DFT results

| compound | space group | system | theory | result |
|---|---|---|---|---|
| NASICON-type TlZr2P3O12 | - | T = 300 K | r²SCAN | lattice thermal conductivity (κl) along [100] 1.3 W/mK; lattice thermal conductivity along the b axis 1.3 W/mK |
| CoTl4Br6 | Cc, #9 | - | r2SCAN+U+rVV10 | average partial charge on thallium by Bader partitioning 0.69 e; average partial charge on cobalt by Bader partitioning 1.06 e; average partial charge on bromine by Bader partitioning -0.63 e |
| Ca2Al2Se5 | P-3m1 | - | r2SCAN+D3(BJ) | formation enthalpy -1.53 eV atom⁻¹ |
| Ag3Zn5 | Cmmm | - | r²SCAN | orbital-resolved DOS at EF for Ag 4d (eV⁻¹ per Ag atom) 0.031; orbital-resolved DOS at EF for Zn 3d (eV⁻¹ per Zn atom) 0.004 |
| C11H10Br2N4 | C2/c, #15 | - | r2SCAN+rVV10 | convex hull distance ΔE_hull 301 meV atom⁻¹; cohesive energy Ec 4.83 eV atom⁻¹; crystallographic density Dx 1.99 g/cm³ |
| alpha-quartz silicon dioxide | P3_221, #154 | H_i | HSE | (+1/−1) defect level above the top of the valence band 5.12 eV; (+1/−1) defect level below the bottom of the conduction band 2.66 eV |
| C6H4Ag2N8 | Pna21 | O on N's site, site 4a at 0.15 0.28 0.47 | r2SCAN+rVV10 with HSE06 band edges | unpaired-spin count for q = +1 0.00; unpaired-spin count for q = 0 1; unpaired-spin count for q = -1 0.00 |
| lanthanum zirconate (La2Zr2O7) | Fd-3m, #227 | - | revPBE+D3 | single-crystal elastic constant C33 266 GPa; single-crystal elastic constant C44 87.4 GPa; single-crystal elastic constant C66 87.4 GPa |
| GdSeO3Cl | Pnma, #62 | T = 300 K | r²SCAN | frequency at which the normalised accumulated lattice thermal conductivity for 100 nm crystallites reaches 50% 44 cm-1; frequency at which the normalised accumulated lattice thermal conductivity for 100 nm crystallites reaches 90% 180 cm-1 |
| MgAl2SiN4 | I-42m | at 300 K | r²SCAN | median mean free path (MFP) of heat-conducting phonons 170 nm; median phonon group velocity (heat-carrying modes) 6.4 km s⁻¹; median heat-carrier lifetime 25 ps |
| Sc5KS8 | C2/m, #12 | - | r²SCAN | electron effective mass me* along the b direction 0.71 m_0; electron m* at 4° relative to the a axis 1.6 m_0; effective mass of electrons at an angle of 4° to the normal of the ab plane 5.0 m_0 |
| Ba2SbBr | R-3m | - | SevenNet-0 (machine-learned potential) | atomic volume 41.6 Å3/atom |